Computed values

Compound & Symmetry & Theory & Remark & E_form [eV atom⁻¹] & expt. \\
\hline
rhombohedral Sc6WO12 & No. 148 & r²SCAN & - & -3.23 & - \\
Sn2NbCl8 & C2/m & r²SCAN+rVV10 & - & -1.36 & - \\
monoclinic Ti2Ta3VC4 & No. 5 & r²SCAN+SOC & - & -0.76 & - \\
ZrN & P63/mmc & SCAN & - & -1.96 & ZrN (Fm-3m): formation enthalpy = -87 kcal/mol (298 K) \\
hexagonal MgBeC & No. 194 & r²SCAN & - & 0.03 & - \\
NaLiHfBr6 & P-31c & r²SCAN+rVV10 & - & -1.67 & - \\
monoclinic Rb2TlLaBr6 & No. 14 & r²SCAN+rVV10 & - & -1.89 & - \\
Ba2ZnF8 & C2/m & r²SCAN & - & -2.96 & - \\
orthorhombic Ti3Au2NiGaAl2 & No. 38 & BLYP & doubtful: it includes the strain energy of another functional's geometry & -0.46 & - \\
monoclinic Co2P2SeS & No. 4 & GGA-PBEsol & - & -0.61 & - \\
rhombohedral Mg2CdZnO4 & No. 160 & rVV10 & - & -2.10 & - \\
hexagonal FrNpSe2 & No. 194 & r²SCAN+rVV10 & - & -1.76 & - \\
tetragonal LaCoGe3 & No. 107 & r²SCAN & - & -0.59 & - \\
tetragonal Y2Co2Ag & No. 127 & r²SCAN & - & -0.07 & - \\
tetragonal Fe3Ni & No. 123 & r²SCAN & - & -0.02 & - \\
AgAl3 & Cmcm & HSE & - & 0.01 & - \\
tetragonal Ru2AgZn9 & No. 123 & r²SCAN & - & -0.11 & - \\
triclinic Bi3V16O32 & No. 1 & r²SCAN+U & - & -2.35 & - \\
monoclinic Ba4PdTeI2 & No. 10 & r²SCAN+rVV10 & - & -1.46 & - \\
4H-silver & - & r²SCAN & - & 0.00 & - \\
monoclinic silver(I) dichromate & No. 12 & r²SCAN & - & -1.32 & Ag2Cr2O7 (P-1): formation enthalpy = -1218 kJ/mol (298 K) \\
rhombohedral Y3GaAlSb5 & No. 160 & HSE & - & -0.51 & - \\
CsAlGeO4 & Pma2 & r²SCAN & - & -2.44 & - \\
rhombohedral Li3PdGa3O8 & No. 166 & r²SCAN & - & -1.84 & - \\